DFT results

Formula & Symmetry & Method & Result \\
\hline
β-SrCN2 & R-3m, #166 & DFT-r2SCAN & formation energy relative to the convex hull 0.0 meV per atom; cohesive energy 5.73 eV atom⁻¹; D_calc 3.08 g/cc \\
Li2SrNpF8 & C2, #5 & r2SCAN+U & formation energy relative to the convex hull 8 meV per atom; D_calc 5.17 g/cc \\
Na2TlCrF8 & Cmmm, #65 & r2SCAN+U & formation energy relative to the convex hull 24 meV per atom; D_calc 4.56 g/cc; formation enthalpy with spin-orbit coupling -2.697 eV atom⁻¹ \\
Cs2Hg2PtBr8 & C2/m, #12 & r2SCAN+rVV10 & formation energy relative to the convex hull 21 meV per atom; cohesive energy 2.61 eV atom⁻¹; D_calc 5.79 g/cc; formation enthalpy with spin-orbit coupling -0.979 eV atom⁻¹ \\